Calculated properties

With r2SCAN+rVV10, we obtain for copper(II) chloride (C2/c, No. 15) a total spin moment of 0.00 μB per formula unit.
With r²SCAN, we obtain for cesium chlorate (R3m, No. 160) a total spin moment of 0.00 μB per formula unit.
Calculations on RbAuO (I4/mmm, No. 139) with r²SCAN yield a total spin moment of 0.00 μB per formula unit.
Calculations on MoGeBi (C2/m, No. 12) with r2SCAN+rVV10 yield a total spin moment of 0.00 μB per formula unit.
With r²SCAN, we obtain for NdFe2Al (Pmma, No. 51) (remark: 4f moments left out; the magnetic order is undecided) a total spin moment of 4.17 μB per formula unit.
With r2SCANh, we obtain for Mg8Hg7CdZn16S32 (P-42m) a total spin moment of 0.00 μB per formula unit.
Calculations on titanium nitride (I4/mmm, No. 139) with r2SCAN+rVV10 yield a total spin moment of 0.31 μB per formula unit.
With r²SCAN, we obtain for lead selenide (P4/nmm, No. 129) a total spin moment of 0.00 μB per formula unit.